RbAgBeBr$_4$ (#11); r2SCAN+rVV10; hull distance: 20 meV atom⁻¹; cohesive energy of the solid: 3.17 eV/atom; ρ: 4.42 g/cm³
GaSnNbO$_6$ (#82); r2SCAN; magnetization M: 0.0 μB/atom
NbRh$_2$Hg (#139); HSE12; min. optical phonon freq. at Γ (imag. as negative): 99.20 cm-1
Cmcm HfSi2(010) on P4/nmm SnO(001); r2SCAN+rVV10 (remark: this method failed a lab check: work of separation); work of separation: 1.61 J/m2
CaYCuSe$_3$ (#63), electrons in the conduction band; HSE06 + SOC; S (600 K, doping 1e+18 cm⁻³): -544 μV/K; S (600 K, doping 1e+19 cm⁻³): -347 μV/K; S (600 K, doping 1e+20 cm⁻³): -162 μV/K; S (600 K, doping 1e+21 cm⁻³): -47 μV/K
Rb$_2$KTlCl$_6$ (#14); r2SCAN+rVV10; magnitude of e²qQ/h at the K site: 0.709 MHz; highest ν$_{NQR}$(K): 0.362 MHz; V$_{zz}$ at the Tl nucleus: 2.78 ×10²¹ V/m²; electric field gradient asymmetry η at the thallium nucleus: 0.50
Rh$_2$In$_2$Sn (#164); HSE06; min. optical phonon freq. at Γ (imag. as negative): 113.5 cm-1
Sn$_3$SbO$_4$F$_3$ (#146); PBEsol; electron band mass: 1.60 mₑ
ordered Sr$_{0.25}$Ca$_{0.75}$Te(201) surface (#65), SrCa$_3$Te$_4$-terminated, with SrCa$_3$Te$_4$ beneath; r2SCAN+rVV10; isotropic part of the surface stress tensor (positive for tension): 0.7 N/m
LaBiGeO5 (Pbca); r2SCAN; hull distance: 0.0 meV atom⁻¹; cohesive energy of the solid: 5.39 eV/atom; ρ: 6.69 g/cm³; ΔH$_f$ (incl. SOC): -2.297 eV/atom
B$_3$N$_2$P (#44), +1.2% biaxial strain in the (100) plane; AM05; energy relative to the unstrained structure: 4.813 meV atom⁻¹; mean in-plane stress (negative in compression): 8.557 GPa
Na2CuMnF8 (Cmmm); r2SCAN+U; hull distance: 35 meV atom⁻¹; ρ: 3.46 g/cm³
Y$_2$RhGa$_3$ (#8); r2SCAN; E$_f$: -0.8 eV/atom
TaRuP(001) surface (#62), Ru-terminated, with P beneath; r2SCAN; work function: 4.2 eV
Y$_2$MgIrO$_6$ (#14); r2SCAN; ⟨μ$_{spin}$(Ir)⟩ including induced moments: 1 μ_B
Y2(CN2)3 (C2/m), C 1s core level, reference: graphite, in space group 194; r2SCAN; binding energy relative to the valence band maximum: 285.55 eV; chemical shift of the core level: 1.15 eV; initial-state shift: -0.04 eV; final-state relaxation component of ΔBE: 1.18 eV
Li2BaSiS4 (I-42m); r2SCAN; hole effective mass in the ab plane: 1.0 mₑ; m$_h$* along c: 1.2 mₑ
K$_3$Sr$_2$SbO$_6$(131) surface (#12); r2SCAN; surface ionisation energy: 3.5 eV
Y$_2$MgZn$_3$Ga$_4$ (#115); r2SCAN; average Bader volume per Y atom: 17.1 Å3; average Bader volume per Mg atom: 6.2 Å3; average Bader volume per Zn atom: 18.5 Å3; average Bader volume per Ga atom: 22.7 Å3
Tc$_2$FeGe$_3$ (#65); r2SCAN; largest atom-resolved magnetic moment: 2.73 μ_B; net magnetization: 0.00 T; magnitude of the spin polarization at the Fermi level: 0.00 %; energy change from FM to the most stable non-FM ordering: -36 meV per magnetic atom
Ti3Tc2Ag (P4/mmm); r2SCAN; Drude plasma frequency: 4.06 eV; rms band velocity at the Fermi level: 3.72 ×10⁵ m/s; interconnect figure of merit ρλ: 11.9 ×10⁻¹⁶ Ω m²; ω$_p$,min: 3.90 eV; highest plasma frequency ω$_p$ in any direction: 4.37 eV; figure of merit ρλ along the optimal transport axis: 10.6 ×10⁻¹⁶ Ω m²
Cs$_2$Au$_2$SnS$_4$ (#70), electrons in the conduction band; r2SCAN + SOC; S (900 K, doping 1e+18 cm⁻³): -567 μV/K; S (900 K, doping 1e+19 cm⁻³): -371 μV/K; S (900 K, doping 1e+20 cm⁻³): -196 μV/K; S (900 K, doping 1e+21 cm⁻³): -73 μV/K
NaSr$_3$TaO$_6$ (#167), at 600 K; r2SCAN; κ$_{ph}$ ∥ a: 2.1 W/(m K); κ$_L$,b: 2.1 W/(m K); c-axis phonon thermal conductivity k$_{ph}$: 2.4 W/(m K)
YRuSi$_2$ (#62); r2SCAN; E$_f$: -0.9 eV/atom